DFT results

compound; symmetry; case; method; remark; theoretical bandgap energy [eV]
Ag3Ga4; C2/m; -; r²SCAN; -; 0.00
CoReGe; P63/mmc; -; HSE; -; 0.00
GaCo2V; Fm-3m; (110) surface, slab thickness = 4.0 Å; GGA-PBEsol; -; 0.00
Co2CaGe2; I4/mmm; -; r²SCAN; -; 0.00
Bi2Ba3O; Cmcm; -; HSE; -; 0.00
NaTl2TmF6; C2/m; -; HSE; 4f levels left out; 5.56
Pt3Pd3Cr2; Fmmm; -; HSE; not the ground state; 0.00
CaSF; Cmce; -; HSE; -; 2.42